{"formula": "Mg2As2O7·2H2O", "sg": "P21/c", "xc": "r²SCAN", "B/G": 1.60, "longitudinal wave velocity [km s⁻¹]": 5.79, "transverse elastic wave velocity v_t [km s⁻¹]": 3.38, "average acoustic velocity [km s⁻¹]": 3.74, "Debye temperature T_D [K]": 513, "lower limit of lattice thermal conductivity [W/mK]": 1.5}
{"formula": "full-Heusler Fe2SiV", "xc": "r²SCAN", "remark": "metallic, and in good metals electrons carry most of the heat", "B/G": 1.59, "longitudinal wave velocity [km s⁻¹]": 7.35, "transverse elastic wave velocity v_t [km s⁻¹]": 4.30, "average acoustic velocity [km s⁻¹]": 4.77, "Debye temperature T_D [K]": 635, "lower limit of lattice thermal conductivity [W/mK]": 1.8}
{"formula": "BaV3O8", "sg": "P21/m", "xc": "r2SCAN+U", "B/G": 2.21, "longitudinal wave velocity [km s⁻¹]": 5.21, "transverse elastic wave velocity v_t [km s⁻¹]": 2.77, "average acoustic velocity [km s⁻¹]": 3.09, "Debye temperature T_D [K]": 387, "lower limit of lattice thermal conductivity [W/mK]": 1.1}
{"formula": "monoclinic silver copper fluoride (AgCu2F6)", "sg": "C2/m", "xc": "r²SCAN", "B/G": 3.80, "longitudinal wave velocity [km s⁻¹]": 4.29, "transverse elastic wave velocity v_t [km s⁻¹]": 1.89, "average acoustic velocity [km s⁻¹]": 2.14, "Debye temperature T_D [K]": 272, "lower limit of lattice thermal conductivity [W/mK]": 0.82}
{"formula": "orthorhombic CsOH·2H2O", "sg": "Pca21", "xc": "r²SCAN", "B/G": 2.80, "longitudinal wave velocity [km s⁻¹]": 3.25, "transverse elastic wave velocity v_t [km s⁻¹]": 1.60, "average acoustic velocity [km s⁻¹]": 1.79, "Debye temperature T_D [K]": 239, "lower limit of lattice thermal conductivity [W/mK]": 0.72}
{"formula": "monoclinic scandium zirconium nitride (ScZr4N)", "sg": "C2/c", "xc": "r²SCAN", "remark": "metallic, and in good metals electrons carry most of the heat", "B/G": 1.92, "longitudinal wave velocity [km s⁻¹]": 5.52, "transverse elastic wave velocity v_t [km s⁻¹]": 3.06, "average acoustic velocity [km s⁻¹]": 3.40, "Debye temperature T_D [K]": 371, "lower limit of lattice thermal conductivity [W/mK]": 0.87}
{"formula": "rhombohedral yttrium scandium chromium oxide (YScCr2O6)", "sg": "R3", "xc": "r2SCAN+U", "B/G": 2.02, "longitudinal wave velocity [km s⁻¹]": 7.70, "transverse elastic wave velocity v_t [km s⁻¹]": 4.20, "average acoustic velocity [km s⁻¹]": 4.69, "Debye temperature T_D [K]": 629, "lower limit of lattice thermal conductivity [W/mK]": 1.8}
{"formula": "Zr5Au4Al", "sg": "P4/mmm", "xc": "r²SCAN", "remark": "metallic, and in good metals electrons carry most of the heat", "B/G": 3.12, "longitudinal wave velocity [km s⁻¹]": 3.98, "transverse elastic wave velocity v_t [km s⁻¹]": 1.88, "average acoustic velocity [km s⁻¹]": 2.12, "Debye temperature T_D [K]": 235, "lower limit of lattice thermal conductivity [W/mK]": 0.60}
{"formula": "orthorhombic tantalum gold nitride (Ta3AuN)", "sg": "Cmcm", "xc": "r²SCAN", "remark": "metallic, and in good metals electrons carry most of the heat", "B/G": 2.68, "longitudinal wave velocity [km s⁻¹]": 4.70, "transverse elastic wave velocity v_t [km s⁻¹]": 2.35, "average acoustic velocity [km s⁻¹]": 2.63, "Debye temperature T_D [K]": 318, "lower limit of lattice thermal conductivity [W/mK]": 0.86}
{"formula": "SrMnGa3", "sg": "Pm-3m", "xc": "r²SCAN", "remark": "metallic, and in good metals electrons carry most of the heat", "B/G": 1.54, "longitudinal wave velocity [km s⁻¹]": 4.42, "transverse elastic wave velocity v_t [km s⁻¹]": 2.61, "average acoustic velocity [km s⁻¹]": 2.89, "Debye temperature T_D [K]": 311, "lower limit of lattice thermal conductivity [W/mK]": 0.70}
{"formula": "triclinic scandium iridium bromide (Sc12Ir3Br16)", "sg": "P-1", "xc": "r2SCAN+rVV10", "B/G": 1.58, "longitudinal wave velocity [km s⁻¹]": 2.63, "transverse elastic wave velocity v_t [km s⁻¹]": 1.54, "average acoustic velocity [km s⁻¹]": 1.71, "Debye temperature T_D [K]": 168, "lower limit of lattice thermal conductivity [W/mK]": 0.35}
{"formula": "tetragonal intermetallic Pd4Bi3", "sg": "I4/mmm", "xc": "r²SCAN", "remark": "metallic, and in good metals electrons carry most of the heat", "B/G": 5.22, "longitudinal wave velocity [km s⁻¹]": 3.32, "transverse elastic wave velocity v_t [km s⁻¹]": 1.30, "average acoustic velocity [km s⁻¹]": 1.47, "Debye temperature T_D [K]": 161, "lower limit of lattice thermal conductivity [W/mK]": 0.44}